DFT results

RbTl2U3Se8 (space group Cm) by r2SCAN+rVV10 → J$_{s}$ 0.12 T, electron spin polarisation at ε$_{F}$ 100 %
ordered BaZr$_{0.75}$Ti$_{0.25}$O$_{3}$(1 0 1) surface (space group P4/mmm), terminated by a half-occupied layer of BaO over ZrO$_{2}$, BaO and TiO$_{2}$, from the bulk band edges by HSE06 → surface ionization potential (IP) 5.59 eV
YVOSe$_{2}$ (space group C2/m), FM by r2SCAN → N(E) within ~0.2 eV of E$_{F}$ 0.129 states/eV per atom, spin polarisation near the Fermi level 82.61 %, max. atomic spin moment m$_{s}$ 1.913 Bohr magnetons
MnZnCo2Se4 (space group P-42m) by HSE06 → heat of formation -0.72 eV atom⁻¹
Hf$_{2}$RuIr (space group P4/mmm) by r2SCAN → abs. cross section per particle volume (small sphere in water, 400–700 nm) 14 μm²/μm³, abs. cross section per particle volume (small sphere in water, 700–1350 nm) 6.8 μm²/μm³
YAgAl$_{3}$ (space group I$\bar{4}$m2) by r2SCAN → reflectance at 450 nm 54 %, reflectance at 550 nm 55 %, reflectance at 633 nm 53 %, reflectance at 650 nm 54 %
Sc$_{2}$Br$_{2}$Cl (space group C2/m) by r2SCAN+rVV10 shifted to the HSE06 gap → n (E ∥ b, λ = 589 nm) 1.73, principal refractive index at 589 nm (axis nearly normal to the ab plane) 1.61, refractive index at 589 nm in a direction 5° from the a axis 1.99
ordered InAs$_{0.75}$P$_{0.25}$ (space group Pmm2) by r2SCAN+SOC (remark: The undoped crystal's own electrons and holes change the coefficient by 10 μV/K or more up to 10¹⁸ per cm³ at 600 K and up to 10¹⁹ at 900 K, and the second set's often at heavier doping and lower temperature too. Those values, of which some even have their sign reversed, hang on the gap, and on giving electrons and holes the same relaxation time. r2SCAN usually makes a gap too narrow. HSE06 gives these bands a gap of 0.59 eV) → undoped conductivity σ along lattice vector a divided by scattering time τ at 600 K 0.19 ×10¹⁸ per Ω m s, undoped conductivity σ along lattice vector a divided by scattering time τ at 900 K 0.73 ×10¹⁸ per Ω m s
BaZnCdO$_{3}$ (space group Imm2) by MACE-MPA-0 (machine-learned potential) → mean atomic volume 15.5 A^3/atom
Y$_{2}$MgIn (space group P4/mmm) by r2SCAN → heat of formation -0.40 eV atom⁻¹
Zr3TaIn2C2 (space group P3m1) by HSE06 → mean atomic volume 17.4 A^3/atom
SiC, Au migration by the interstitial mechanism, 4H, charge +1 by RPA+ on r2SCAN's orbitals (remark: this method missed its lab check) → ΔE$_{m}$ for migration in the (0 0 1) plane 0.79 eV
Ba$_{2}$SiS$_{4}$ (space group P2$_{1}$/c) by r2SCAN+rVV10 → hull distance 29 meV/atom, E$_{coh}$ 4.97 eV atom⁻¹, ρ$_{calc}$ 3.85 g/cm³; vs measured: Ba2SiS4 (orthorhombic, Pnma): density = 3.936 g/cm³ (single crystal, X-ray density)
CuCd(AsO$_{4}$)(OH) (space group Pnma) by r2SCAN+U → principal EFG component V$_{zz}$ at the Cu site -16.4 ×10²¹ V/m², electric field gradient asymmetry η at the copper nucleus 1, modulus of the copper nuclear quadrupole coupling e²Qq/h 87.1 MHz, Cu NQR frequency ν$_{NQR}$ (highest line) 50.3 MHz, principal EFG component V$_{zz}$ at the Cd site -11.6 ×10²¹ V/m², electric field gradient asymmetry η at the cadmium nucleus 0.69
Li4Ca2MgSi2N6 (space group C2/m), Si vacancy by HSE06 → charge-state transition level (2+/+) referenced to the VBM 1.88 eV, charge-state transition level (2+/+) under the CBM 2.71 eV, charge-state transition level (3−/4−) referenced to the VBM 2.62 eV, charge-state transition level (3−/4−) under the CBM 1.97 eV
ordered Mg$_{0.4}$Cd$_{0.6}$Se$_{0.2}$Te$_{0.8}$ (space group R3m), biaxial ε$_{∥}$ = +2.4%, (10$\bar{1}$0) plane by HSE06 (remark: without LO-TO splitting) → highest optical phonon frequency at Γ 290 1/cm
MgGaAlTe4 (space group I-4) by HSE06+SOC → undoped conductivity σ along lattice vector a divided by scattering time τ at 900 K 3.4e-05 ×10¹⁸ per Ω m s, ratio of c-axis electrical conductivity to relaxation time at 900 K without doping 4e-05 ×10¹⁸ per Ω m s
Cd$_{2}$ZnSSe$_{2}$(1 1 0) surface (space group Cmc2$_{1}$), 18.6 Å slab by HSE06 → calculated E$_{g}$ 1.70 eV
Ag$_{2}$S$_{3}$ (space group R$\bar{3}$m), at 7.5 GPa by LDA → mean atomic volume 15.9 A^3/atom
LaPdAs (space group I4$_{1}$md) by PBEsol → Hill shear modulus 36.66 GPa, polycrystalline Young's modulus (Hill) 98.53 GPa, c$_{11}$ 148.4 GPa, c$_{12}$ 77.78 GPa, c$_{13}$ 77.52 GPa, c$_{33}$ 189.9 GPa
LaMg$_{2}$NbN$_{4}$(2 3 0) surface (space group Pmn2$_{1}$), terminated by a half-occupied layer of La$_{2}$Mg$_{4}$Nb$_{2}$N$_{6}$ over N, from the bulk band edges by HSE06 → surface electron affinity (EA) 0.19 eV
Zr$_{3}$Ba/a-HfO$_{2}$ gate stack by r2SCAN (remark: a learned potential made the glass) → vacuum work function of the separated metal slab 2.451 eV, work of separation W$_{sep}$ without relaxation 2.502 J/m²
ordered Cd$_{0.25}$Zn$_{0.75}$O (space group R3m), under biaxial strain of -2.4% in the (11$\bar{2}$0) plane, other dimensions fixed by SevenNet-l3i5 (machine-learned potential) → lowest optical phonon frequency at Γ (imaginary shown as negative) 35.84 1/cm
Rb$_{2}$HfW$_{3}$O$_{12}$ (space group R$\bar{3}$m) by r2SCAN → m*$_{DOS}$ (electrons) 6.5 m_e, effective density of states in the conduction band at 300 K 4.2e+20 per cm³, CB1–CB2 separation 0.00 eV, effective mass of holes 2.5 m_e, valence-band density-of-states effective mass 8.2 m_e, N$_{V}$ (300 K) 5.9e+20 per cm³
BiCuTe$_{2}$ (space group Pnma) by r2SCAN+rVV10 → average QTAIM charge of Bi 0.67 e, average QTAIM charge of Cu 0.21 e, average QTAIM charge of Te -0.44 e
AgIn0.233Sc0.767O2 (space group R-3m), random alloy by r2SCAN → heat of mixing 10.9 meV/atom, regular-solution interaction parameter 0.244 eV per shared site, ρ$_{calc}$ 5.95 g/cm³, deviation from Vegard's law, (V − V$_{Vegard}$)/V$_{Vegard}$ 0.1 %
Y$_{4}$SnTe$_{3}$ (space group I4/mmm) by r2SCAN+rVV10 → number of electrons in occupied 5s states per Te atom 1.6, occupied Te 5s band centre relative to E$_{F}$ -12.82 eV, number of electrons in occupied 5p states per Te atom 4.5, occupied Te 5p band centre relative to E$_{F}$ -4.50 eV
NbSnPtSe6 (space group R3), at 1 GPa by r2SCAN+D3(BJ) → mean atomic volume 23.5 A^3/atom
α-Al$_{2}$O$_{3}$ (space group R$\bar{3}$c), C$_{\mathrm{Al}}$-H$_{\mathrm{i}}$ complex by HSE06 (remark: C_Al–H_i(+2) may not be converged) → binding energy of the complex (positive if bound) for Fermi energy at the valence band edge 0.32 eV
Ca$_{3}$PdGa$_{3}$Sn$_{2}$ (space group P$\bar{6}$2m) by r2SCAN → reflectance dip wavelength 410 nm, reflectance R(λ$_{dip}$) 49 %
SrY$_{7}$ (space group Fm$\bar{3}$m) by r2SCAN → average QTAIM charge of Sr 0.91 e, average QTAIM charge of Y -0.08 e
LiO(10$\bar{1}$2) on top of SnO$_{2}$(100) by r2SCAN+rVV10 with HSE06 band edges → hole barrier from LiO into SnO$_{2}$ 0.691 eV, electron barrier from SnO$_{2}$ into LiO 2.20 eV